Computed values

[rev-vdW-DF2] Sr2IrZn (R3m): volume of the conventional unit cell (hexagonal axes) = 381.2 Å³, number of atoms in the cell = 12, volume per atom = 31.77 Å³
[r²SCAN] Pt4SiH2 (I4/mmm): volume of the conventional unit cell (14 atoms) = 172.2 Å³
[r2SCAN+rVV10] LiAg2LaCl6 (R3, no. 146): volume of the conventional unit cell (hexagonal axes, Z = 3) = 732.9 Å³
[GGA-PBEsol] BaSr2Ti3O9 (Cmmm, no. 65): volume of the conventional unit cell (Z = 2) = 363.3 Å³
[r²SCAN] chalcopyrite LiInTe2 (I-42d, no. 122): volume of the conventional unit cell = 534.2 Å³, number of formula units Z = 4
[GGA-PBEsol] BaSnN2 (I-42d, no. 122): volume of the conventional unit cell (Z = 4) = 291.6 Å³
[HSE] Sc5TiRu8In2 (P2/m, no. 10): volume of the conventional unit cell (16 atoms) = 255.0 Å³
[GGA-PBE] FePdB2 (I-4m2, no. 119): volume of the conventional unit cell = 147.6 Å³, number of atoms in the cell = 16, volume per atom = 9.226 Å³
[GGA-PBEsol] ordered Mg0.75Zn0.25O (Pm-3m, no. 221): volume of the conventional unit cell (8 atoms) = 75.58 Å³, volume per atom = 9.448 Å³
[r²SCAN] Cr2Cu5Ga3 (P21/m, no. 11): volume of the conventional unit cell = 521.2 Å³, number of atoms in the cell = 40
[AM05] BiTeCl (P63mc, no. 186) (remark: it relaxed far from the starting structure): volume of the conventional unit cell (Z = 2) = 284.1 Å³
[PET-OMat-S (machine-learned potential)] TaNb5N10 (Cm, no. 8): volume of the conventional unit cell = 423.8 Å³, number of formula units Z = 2
[r²SCAN] La3Te4Br (Pnma, no. 62): volume of the conventional unit cell (Z = 4) = 1114 Å³
[PET-OMAD-S (machine-learned potential)] Hf2NbCN2 (Imm2, no. 44): volume of the conventional unit cell (12 atoms) = 136.1 Å³
[MACE-MPA-0 (machine-learned potential)] Gd2Co2Si3Ge3 (C2, no. 5): volume of the conventional unit cell = 338.5 Å³, number of atoms in the cell = 20
[PET-OMat-S (machine-learned potential)] Ti4CN3 (C2/m, no. 12): volume of the conventional unit cell (16 atoms) = 156.2 Å³, volume per atom = 9.762 Å³